{"formula": "Nb4TaC2N3", "sg": "P-6m2", "xc": "rSCAN", "unit cell volume (Z = 1) [Å³]": 112.5}